DFT results

a ZnRuCoNb(110) slab in F-43m, cubic (outermost layer ZnRuCoNb, subsurface ZnRuCoNb) was studied in r2SCAN, where its surface energy equals 2.36 J/m2.
amorphous Sn9Te74S17 was studied in r2SCAN+rVV10 (remark: a learned potential made the glass; its conductivities tend to be high), where its Cahill-Pohl minimum thermal conductivity at 300 K equals 0.24 W/(m K), its Cahill-Pohl minimum thermal conductivity at high temperature equals 0.24 W/(m K), its longitudinal speed of sound equals 2.19 km/s and its transverse speed of sound equals 1.21 km/s.
ZnAu5Ag2 in I4/mmm, tetragonal was studied in r2SCAN, where its resistivity times mean free path along worst axis equals 10.5 ×10⁻¹⁶ Ω m².
Within LDA, AsSeCl in P3m1 is found to have an elastic constant C13 of 16.67 GPa, an elastic constant C33 of 38.77 GPa, an elastic constant C44 of 14.32 GPa and a Poisson's ratio (Hill average) of 0.250.
Within r2SCAN, a FeBi4S7(010) slab in C2/m, monoclinic (outermost layer FeBi4S7, subsurface FeBi4S7) is found to have a filled surface states above valence top of 0.28 eV and a tensile surface stress averaged over directions of 0.1 N/m.
Cu2NiSc in I4/mmm, tetragonal was studied in r2SCAN, where its colour CIELAB (L*) equals 78, its colour CIELAB (a*) equals 1, its colour CIELAB (b*) equals 0.00 and its colour CIELAB (C*) equals 1.
Within r2SCAN, CsPdS2O8 in P-1, triclinic is found to have an electron density of states mass of 5.2 m_e, an effective density of conduction states at 300 K of 3e+20 per cm³, a distance to the next conduction band of its spin of 2.23 eV, a distance to the conduction bottom of the other spin of 2.19 eV, a hole mass of 7.1 m_e and a hole density of states mass of 9.3 m_e.
Within r2SCAN, ordered Pd3In0.75Al0.25 in P4/mmm, tetragonal is found to have a volume of 15.6 Å³/atom.
CoLiSe2 in P-3m1, trigonal was studied in r2SCAN, where its volume equals 16.6 Å³/atom.
CrSr3N4 in Pmn2_1, orthorhombic was studied in r2SCAN, where its electrons per atom (filled shells, Cr 3d) equals 4.2, its band centre from the valence band top (filled shells, Cr 3d) equals -3.21 eV, its electrons per atom (filled shells, N 2p) equals 4.4 and its band centre from the valence band top (filled shells, N 2p) equals -1.94 eV.
W2CdLi2O8 in P-1, triclinic was studied in r2SCAN, where its energy of formation equals -2.26 eV/atom.
Within r2SCAN, rock-salt HfC in Fm-3m (+0.5% uniaxial strain along [110]) is found to have a lowest optical phonon at the zone centre (negative if imaginary) of 413.7 cm⁻¹, an electron-phonon coupling constant λ of 0.196 and an electrons' mean free path at 300 K of 23.24 nm.
PaEr2Rb2S6 in C2/m, monoclinic was studied in HSE06 (remark: 4f levels left out), where its calculated band gap equals 1.99 eV.
Within r2SCAN with spin–orbit coupling, holes in VCuK2Se4 in Fddd, orthorhombic (remark: The undoped crystal's own electrons and holes change the coefficient by 10 μV/K or more up to 10¹⁸ per cm³ at 900 K, and the second set's often at heavier doping and lower temperature too. Those values hang on the gap, and on giving electrons and holes the same relaxation time. r2SCAN usually makes a gap too narrow) is found to have a Seebeck coefficient at 900 K (doping 1e+18 per cm³) of 589 μV/K, a Seebeck coefficient at 900 K (doping 1e+19 per cm³) of 564 μV/K, a Seebeck coefficient at 900 K (doping 1e+20 per cm³) of 369 μV/K and a Seebeck coefficient at 900 K (doping 1e+21 per cm³) of 179 μV/K.
A Na vacancy (V(Na)) in ZrRhNaO4 in Imma, orthorhombic was studied in r2SCAN with HSE06 band edges (remark: further charges may be stable), where its unpaired electrons (charge 0) equals 1 and its unpaired electrons (charge -1) equals 0.00.
Within r2SCAN+rVV10, TiIn3Y3Te8 in R-3m, rhombohedral is found to have a shear modulus of 22.7 GPa, a Young's modulus of 54.5 GPa, a Poisson ratio of 0.20, a density of 5.61 g/cm³, a hydrostatic bulk modulus of 30.5 GPa and a universal anisotropy index of 0.92.
Within r2SCAN, Th3Ni3Sb4 in I-43d is found to have an energy of formation of -0.99 eV/atom.
Np3LiCs3Se8 in R-3m, rhombohedral was studied in r2SCAN+rVV10, where its energy above hull equals 60 meV/atom, its cohesive energy equals 4.26 eV/atom, its density equals 5.75 g/cm³ and its formation energy with spin-orbit coupling equals -1.570 eV/atom.
Within an index that was given by hand, LiY6Al3Se14 in P3 (gap: HSE06, wavelength: 532, pitch: 239, height: 266) (remark: with an index that was given by hand) is found to have an efficiency of a flat lens's zone at 532 nm of 80 %, a film's refractive index n at 532 nm of 3.00 and a film's extinction coefficient k at 532 nm of 0.00.
Al2Os2LuB in P4/mmm, tetragonal was studied in r2SCAN, where its calculated band gap equals 0.00 eV.
Within G0W0+BSE, Ca3As2 in P6_3/mmc, hexagonal is found to have a median energy of the optical transitions of 4.026 eV.
Within r2SCAN, Ni2YLa2B2N3 in I4/mmm, tetragonal is found to have a colour CIELAB (L*) of 63, a colour CIELAB (a*) of 3, a colour CIELAB (b*) of -1 and a colour CIELAB (C*) of 3.
Within r2SCAN, YZn4Si2 in Cmmm is found to have a nearest neighbours (Si–Si) of 2.35 Å, a nearest neighbours (Zn–Si) of 2.49 Å and a nearest neighbours (Y–Si) of 3.04 Å.
Holes in ZrMo2O8 in C2/m was studied in PBEsol on HSE06 bands (remark: The mobility isn't shown to be converged with the carriers' mesh of wavevectors; At their thermal speed the carriers would travel less than 0.5 nm between collisions, so transport in bands, which the calculation assumes, doesn't hold), where its effective density of states at 300 K equals 20 ×10¹⁹ per cm³, its modelled Seebeck coefficient at 1e18 per cm3 at 300 K equals 630 μV/K, its modelled highest power factor at 300 K equals 3.7 μW/(cm K²), its electronic permittivity equals 4.00, its static permittivity equals 18.8 and its highest phonon energy equals 124 meV.
Within r2SCAN+rVV10, Ti3Al(10-10)/SnTe(100) (remark: this method failed a lab check: work of separation) is found to have a work of separation of 2.24 J/m².
Mg2ZnN2 in I4/mmm (at 4 GPa) was studied in r2SCAN, where its mean lattice thermal conductivity at 300 K equals 22.89 W/(m K), its lattice thermal conductivity across the c axis at 300 K equals 21.61 W/(m K), its lattice thermal conductivity along the c axis at 300 K equals 25.45 W/(m K) and its mean lattice thermal conductivity at 300 K with a single isotope of each element equals 24.73 W/(m K).
F on O's site in BaTi4O9 in Pmmn (site 4e at 0.25 0.6 0.94) was studied in HSE06 (remark: further charges may be stable), where its transition level above valence band (+1/0) equals 3.81 eV and its transition level below conduction band (+1/0) equals 0.63 eV.
Within r2SCAN, Al8La3Sr in R3m, rhombohedral is found to have a states at the Fermi level per eV per atom of its element (Sr 4d) of 0.52, a states at the Fermi level per eV per atom of its element (La 5d) of 0.94, a states at the Fermi level per eV per atom of its element (La 4f) of 0.12 and a states at the Fermi level per eV per atom of its element (Al 3p) of 0.42.
face-centered cubic Ir (+3% shear strain between [110] and [001]) was studied in optB88-vdW, where its calculated band gap equals 0.00 eV. When unstrained Ir (fcc, Fm-3m) is measured, the band gap is 0 eV (a metal, no gap).
Within r2SCAN, AlMoW2 in Ama2, orthorhombic is found to have a shear modulus of 146 GPa, a Young's modulus of 367 GPa, a Poisson ratio of 0.26, a density of 13.3 g/cm³, a hydrostatic bulk modulus of 256 GPa and a universal anisotropy index of 0.22.
Within r2SCAN+U, ScMnF7 in P2_1, monoclinic is found to have a bulk over shear modulus of 1.25, a longitudinal sound speed of 5.40 km/s, a transverse sound speed of 3.36 km/s, a mean sound speed of 3.70 km/s, a Debye temperature of 482 K and a minimum lattice thermal conductivity of 1.3 W/(m K).
Within r2SCAN+rVV10 with HSE06 band edges, F-43m CdTe(110) on F-43m BAs(100), fit 2 is found to have a valence offset (film less substrate) of -0.402 eV and a conduction offset (film less substrate) of -0.865 eV.